CaMn4S8 in R-3m, rhombohedral; r2SCAN; V/N 20.4 Å^3/atom
BaMnP2Se8 in P-3, trigonal, Si_P, 1/6 substitution; PBEsol+DMFT; maximum long-time d-shell magnetic moment in the paramagnetic phase 3.512 Bohr magnetons; largest instantaneous d-shell magnetic moment 3.712 Bohr magnetons
AgScSnS4 in Imma, orthorhombic, holes; HSE06 + spin-orbit coupling; Seebeck coefficient (1e+18 cm⁻³ doping, 300 K) 547 μV/K; Seebeck coefficient (1e+19 cm⁻³ doping, 300 K) 350 μV/K; Seebeck coefficient (1e+20 cm⁻³ doping, 300 K) 171 μV/K; Seebeck coefficient (1e+21 cm⁻³ doping, 300 K) 70 μV/K
Pd8AgBi2 in C2/m, monoclinic; r2SCAN; Fermi-level DOS projected onto Pd 4d orbitals (per eV per Pd atom) 0.31; Fermi-level DOS projected onto Ag 4d orbitals (per eV per Ag atom) 0.080; Fermi-level DOS projected onto Bi 6s orbitals (per eV per Bi atom) 0.079; Fermi-level DOS projected onto Bi 6p orbitals (per eV per Bi atom) 0.40
Ta6Ni16Ge7 in Fm-3m; r2SCAN; bulk modulus B 228 GPa
CaLa2Se3 in Immm, orthorhombic; r2SCAN+rVV10; Drude plasma frequency 4.13 eV; RMS Fermi velocity 6.40 ×10⁵ m/s; figure of merit ρ0λ 19.0 ×10⁻¹⁶ Ω m²; smallest principal plasma frequency 3.23 eV; Drude plasma energy (maximum over directions) 4.63 eV; electrical resistivity times electron mean free path (ρ·λ) for transport along the best axis 16.1 ×10⁻¹⁶ Ω m²
Cr3Si on Si(110); r2SCAN; interface energy per unit area 1.76 J/m2
GeSe2 in Fdd2, orthorhombic, electrons; r2SCAN + spin-orbit coupling; peak thermoelectric power factor per relaxation time at 300 K 8.0 ×10¹⁰ W/(m K² s); peak thermoelectric power factor per relaxation time at 600 K 14 ×10¹⁰ W/(m K² s); peak thermoelectric power factor per relaxation time at 900 K 20 ×10¹⁰ W/(m K² s)
FeCoSi in P63/mmc, on the lattice of FeCoGa; PBEsol+SOC; magnetic moment 0.81 μB per atom
Na2LiPaS4 in P2/m, monoclinic; r2SCAN; mean Bader atomic volume of sodium 9.3 Å^3; mean Bader atomic volume of lithium 3.9 Å^3; mean Bader atomic volume of protactinium 18.7 Å^3; mean Bader atomic volume of sulfur 33.2 Å^3
Ta3AlC2 in P63/mmc, holes; r2SCAN + spin-orbit coupling (remark: The undoped crystal's own electrons and holes change the coefficient by 10 μV/K or more up to 10²⁰ per cm³ at 300 K, up to 10²¹ at 600 K and up to 10²¹ at 900 K, and the second set's often at heavier doping and lower temperature too. Those values, of which some even have their sign reversed, hang on the overlap, and on giving electrons and holes the same relaxation time. r2SCAN can close a real gap. HSE06 gives these bands no gap); Seebeck coefficient (1e+18 cm⁻³ doping, 900 K) -14 μV/K; Seebeck coefficient (1e+19 cm⁻³ doping, 900 K) -13 μV/K; Seebeck coefficient (1e+21 cm⁻³ doping, 900 K) 66 μV/K
SrTeO3·H2O in P21/c, (110) surface, ending in Te over H, from the bulk band edges; HSE06; VBM depth below vacuum 6.75 eV
AsS in Pbcn, orthorhombic, Se_S, Wyckoff position 8d at (0.12, 0.07, 0.67), chemical potential limit that minimizes the defect formation energy; r2SCAN+rVV10 with HSE06 band edges; ΔHf (EF = E_VBM + Eg/2) -0.01 eV
Sr2Pt6GeAs in C2/m; r2SCAN; imaginary part of the interband dielectric function at 0.5 eV 44; imaginary part of the interband dielectric function at 0.75 eV 34; imaginary part of the interband dielectric function at 1 eV 30; imaginary part of the interband dielectric function at 1.25 eV 25; imaginary part of the interband dielectric function at 1.5 eV 21; imaginary part of the interband dielectric function at 2 eV 19
CuBO2 in C2/m; HSE12s; softest optical mode frequency at q = 0 (negative if unstable) 107.7 1/cm
Ca3Cu4Zn4(411) surface in Immm, orthorhombic; r2SCAN; surface formation energy 0.84 J/m2
VCo6Ga5 in Cmmm; r2SCAN; formation energy from the elements -0.22 eV per atom
Sn2AsTe in R-3m; r2SCAN+rVV10; Fermi-level DOS projected onto Sn 5s orbitals (per eV per Sn atom) 0.23; Fermi-level DOS projected onto Sn 5p orbitals (per eV per Sn atom) 0.23; Fermi-level DOS projected onto As 4s orbitals (per eV per As atom) 0.029; Fermi-level DOS projected onto As 4p orbitals (per eV per As atom) 0.59; Fermi-level DOS projected onto Te 5s orbitals (per eV per Te atom) 0.018; Fermi-level DOS projected onto Te 5p orbitals (per eV per Te atom) 0.57
Y2Mo3O12 in Pba2, orthorhombic; r2SCAN shifted to the HSE06 gap; real part of the refractive index for E ∥ a at 589 nm 1.94; refractive index at 589 nm for light polarized along b 1.94; c-axis refractive index at 589 nm 1.98; vs experiment: Y2Mo3O12 (phase not stated): refractive index = 2.03 (at 589 nm, in the basal plane), refractive index = 2.031 (at 589 nm, along c)
Np2AmO6 in P-3m1, trigonal; r2SCAN+U; worst-axis ρ0λ 374 ×10⁻¹⁶ Ω m²; degree of spin polarization of the current 100 %
Sr2SeI2 in R-3m, rhombohedral; PBEsol+D3(BJ); hole effective mass mh* harmonically averaged over directions 0.504 m_e; shear modulus (VRH average) 13.07 GPa; isotropic Young's modulus in the Voigt–Reuss–Hill (VRH) scheme 33.13 GPa; second-order elastic constant C11 46.02 GPa; second-order elastic constant C12 12.72 GPa
Cs2AgBr in R3m, rhombohedral; TASK; electron effective mass m* 0.87 m_e
C12H10O2PbS2 in P2_1/c, monoclinic; r2SCAN+rVV10 shifted to the HSE06 gap; calculated absorption threshold measured from the band-gap energy 0.48 eV; photon energy hν at the 10 per micron onset of direct absorption 3.38 eV; direct absorption coefficient at 589 nm 0.00 per μm; ideal solar cell efficiency for a 0.5 μm thick absorber with direct absorption only 11.6 %
K2AgMg4Ga4NOF24(101) surface in Pm, monoclinic; r2SCAN; surface formation energy 0.46 J/m2